DFT results

Cr1 Mn1 O6 W1 in P4₂nm by r²SCAN+U -> cell volume V 190.4 Å³, number of formula units Z 2, volume per atom 10.58 Å³
monoclinic CsHSO₄ by r2SCAN -> cell volume (28 atoms) 460.3 Å³
Ru1 Sb1 Zr1 in P6̄2m by r2SCAN -> unit-cell volume (9 atoms) 170.1 Å³, volume per atom 18.90 Å³
Cl2 Cs2 F4 Ti1 in C2/m by PBEsol (remark: doubtful) -> unit cell volume 476.3 Å³, number of formula units Z 2
Al2 Cu2 Li1 Y1 in Cmmm by r2SCAN -> cell volume V (Z = 2) 195.8 Å³, volume per atom 16.32 Å³
Au2 Ir1 Mg3 in P4/mmm by rMS-RPBEl -> volume of the conventional unit cell (6 atoms) 100.1 Å³
F4 Fe1 Mg1 in C2/c by PET-OMat-S (machine-learned potential) -> cell volume 281.9 Å³, number of atoms in the cell 24, volume per atom 11.75 Å³
clinopyroxene CaFeSi₂O₆ by PBE+D3 -> volume of the conventional unit cell 447.2 Å³, number of atoms in the cell 40, volume per atom 11.18 Å³
PdIn2 in I4/mcm by PBEsol -> volume of the conventional unit cell 240.5 Å³, number of atoms in the cell 12, volume per atom 20.04 Å³
Os1 Zr1 in Pm3̄m by revPBE -> conventional cell volume (Z = 1) 35.76 Å³
Cu5 Ge1 in R32 by MACE-MPA-0 (machine-learned potential) -> cell volume (hexagonal axes, Z = 3) 225.8 Å³
Fe1 Ge1 Mn2 in P4/mmm by MACE-MPA-0 (machine-learned potential) -> cell volume (4 atoms) 48.87 Å³
wurtzite InN in P6₃mc by r²SCAN+D3 -> conventional cell volume (Z = 2) 61.80 Å³
ZnCdSSe in R3m by PET-MAD-S 1.6+D3(BJ) (machine-learned potential) -> volume of the conventional unit cell (hexagonal axes, 12 atoms) 283.2 Å³
pyrochlore Hg₂Nb₂O₇ by r2SCAN -> unit-cell volume (Z = 8) 1152 Å³
LiYTe2 in P3m1 by PET-OMat-S (machine-learned potential) -> unit cell volume (Z = 1) 126.5 Å³
Lu2 O7 Sc3 in C2/m by PBEsol -> unit cell volume (Z = 2) 272.2 Å³
zinc blende BP by PBEsol -> unit cell volume 92.41 Å³, number of formula units Z 4, volume per atom 11.55 Å³
hexagonal Y₂O₂S by HSE06 -> conventional cell volume (Z = 1) 81.60 Å³
Rh2ZnGe in P4/mmm by HSE12s -> conventional cell volume (Z = 1) 53.74 Å³, volume per atom 13.44 Å³
NaSrSb in P-62m by r2SCAN -> cell volume (Z = 3) 287.5 Å³
Ga2 O4 Sn1 in Ama2 by r2SCAN -> unit cell volume 417.5 Å³, number of formula units Z 4, volume per atom 14.91 Å³
Nb3PdS6 in R-3 by PBEsol -> unit cell volume (hexagonal axes) 528.8 Å³, number of atoms in the cell 30
Cd2 O4 Sn1 Zn1 in P4mm by PBE+D3 -> unit cell volume 122.9 Å³, number of atoms in the cell 8, volume per atom 15.36 Å³
ZrGe in Cmcm by LDA -> unit cell volume 142.7 Å³, number of atoms in the cell 8, volume per atom 17.84 Å³
Bi8 Nb1 O48 V7 Zn16 in P1 by r2SCAN -> unit cell volume 1046 Å³, number of atoms in the cell 80
Ag1 F4 Rb3 in Pmn2₁ by r2SCAN -> volume of the conventional unit cell 329.3 Å³, number of atoms in the cell 16, volume per atom 20.58 Å³
Ti4GaC2S in P-6m2 by LDA+U -> cell volume (Z = 1) 103.1 Å³
Cl1 F3 Ti1 in I4mm by rev-vdW-DF2 -> unit cell volume 176.3 Å³, number of atoms in the cell 10, volume per atom 17.63 Å³
B2 Ca1 Li4 O6 in Pnnm by HSE06 -> cell volume (26 atoms) 258.2 Å³
Ge1 Si1 W1 in Cmmm by PBEsol -> unit cell volume (12 atoms) 172.5 Å³
Mo2 S3 Se1 in P2₁/m by LDA -> conventional cell volume 212.0 Å³, number of atoms in the cell 12